NiCo2B3 [Cmcm] by DFT (r2SCAN) → unit cell volume (Z = 4) 185.5 Å³
cubic sodium sulfide by DFT-PBE → unit cell volume (12 atoms) 281.8 Å³
Cd3HgSe2Te2 [P3m1] by DFT-PBEsol → unit cell volume (8 atoms) 250.3 Å³
BiMnSrF [P4/nmm] by DFT (r2SCAN) → unit cell volume (Z = 2) 184.4 Å³